Calculated properties

DFT (r2SCAN) predicts that orthorhombic AlGa2Rh5 [Pbam] has a mean Bader charge (Rh) of -0.69 e, a mean Bader charge (Ga) of 0.68 e and a mean Bader charge (Al) of 2.09 e. hybrid DFT (HSE06) predicts that monoclinic Sn6TeSe5 [C2/m] has a calculated band gap of 0.0 eV. r²SCAN+rVV10 gives SnPbS2 [Pm] a density of 6.485 g/cm³, a mean distance to the nearest neighbour of 2.642 Å, a lattice constant a of 4.226 Å, a lattice constant b of 4.093 Å, a lattice constant c of 6.017 Å and a β of the conventional cell of 106.4 °. Experiment gives SnPbS2 (teallite, Pnma) a density of 6.36 g/cm³ (measured specific gravity). hybrid DFT (HSE06) gives orthorhombic Zn2MgS3 [Cmc21] a calculated least direct gap of 3.88 eV. DFT (r2SCAN) predicts that tetragonal RaGdCuO5B [P4bm] has a sizes of spin moments (with spin-orbit coupling, Gd) of 6.87 μB and a sizes of spin moments (with spin-orbit coupling, Cu) of 0.50 μB. DFT (r2SCAN) predicts that V_O^0 in rhombohedral TaTi7Ni8O24 [R3] (O-rich limit) has a formation energy of 5.3 eV. r²SCAN with HSE06 band edges gives Sb_Ge in tetragonal Cd2GeSiP4 [I-4] a unpaired electrons (charge +1) of 0.00, a unpaired electrons (charge 0) of 1 and a unpaired electrons (charge -1) of 0.00. DFT (r2SCAN) gives orthorhombic GdOS [Cmce] a distance to the next valence band of its spin of 1.56 eV. r²SCAN+rVV10 gives orthorhombic BaPdS2(110) covered by cubic ErNiSb(110) a work of separation of 1.50 J/m², a shortest distance across of 2.26 Å and an interface dipole of 0.75 eV. r²SCAN+U gives trigonal ScFe2Ba3O9 [P-3m1] a field gradient Vzz (Fe) of 0.69 ×10²¹ V/m², a field gradient's asymmetry (Fe) of 0.00, a field gradient Vzz (Sc) of -0.30 ×10²¹ V/m², a field gradient's asymmetry (Sc) of 0.00, a quadrupole coupling size (Sc) of 1.60 MHz and a highest NQR line (Sc) of 0.343 MHz. r²SCAN+DMFT at 600 K with a fixed double counting, paramagnetic gives trigonal Co3MnGe2 [P-3m1] a paramagnet's gap by DMFT of 0.0 eV, a largest instantaneous local moment along one axis by DMFT of 3.57 μB and a paramagnet's largest lasting local moment along one axis by DMFT of 3.38 μB. r²SCAN+rVV10 gives ScSbS3 [P21/m] a mean electron effective mass of 0.81 m_e. DFT (r2SCAN) predicts that trigonal In2Nb3ZrC2 [P3m1] has a colour CIELAB (L*) of 75, a colour CIELAB (a*) of 0.00, a colour CIELAB (b*) of 0.00 and a colour CIELAB (C*) of 0.00. DFT (r2SCAN) gives tetragonal AlNi15Fe4 [P4/mmm] a formation energy of -0.2 eV/atom. r²SCAN and r²SCAN+rVV10 gives monoclinic In2Ag2TeS3 [C2] an electronic permittivity of 7.42, an ionic permittivity of 3.09, a refractive index of 2.72, a birefringence of 0.062, a reflectance below the gap of 0.214 and an electronic polarisability of 34.1 Å³ per formula unit. r²SCAN+rVV10 predicts that amorphous Hf93Ti7 oxide (remark: a learned potential made the glass) has a density of 9.08 g/cm³. DFT (r2SCAN) predicts that monoclinic Au2Pd6Ni [C2/m] has a site moments (Ni) of 1.31 μB. r²SCAN+U+rVV10 shifted to the HSE06 gap gives orthorhombic VBr2Cl [Cmcm] a calculated onset above band gap of 0.21 eV, an onset of direct absorption at 10 per μm of 3.32 eV, a direct absorption at 589 nm of 0.00 per μm and an efficiency of an ideal solar cell 0.5 μm thick by direct absorption of 5.9 %. DFT (r2SCAN) gives orthorhombic BiCu2Cs4P [Amm2] a volume of 37 Å³/atom. r²SCAN+rVV10 gives monoclinic Ba6As2IBr3 [C2/m] a quadrupole coupling size (I) of 45.4 MHz and a highest NQR line (I) of 13.0 MHz. MACE-MPA-0 (machine-learned potential) predicts that orthorhombic Fe2MoB4 [Immm] ((001)-plane biaxial strain: +2%) has an energy relative to the unstrained cell of 10.74 meV/atom and a mean in-plane stress, positive in tension of 9.998 GPa. DFT (r2SCAN) predicts that the (001) surface of orthorhombic Rh7Cr3 [Amm2] has a surface energy of 2.4 J/m2. r²SCAN+rVV10 predicts that the 121Sb Mössbauer spectrum of Pu2NiSb4 [P-4m2] has a mean isomer shift against InSb of 0.05 mm/s. DFT (r2SCAN) predicts that Heusler Co2TiSn [Fm-3m] has a ratio of the second-greatest to the greatest of the three principal plasma energies of 1, a share of sunlight that a flat surface absorbs of 50 %, a transmittance of daylight through a film 200 nm thick of 0.00 %, a plasmonic quality −ε1/ε2 at 555 nm of 0.00, a reflectance at 555 nm of 61 % and a contrast of the reflectance between polarisations at 555 nm of 0 points.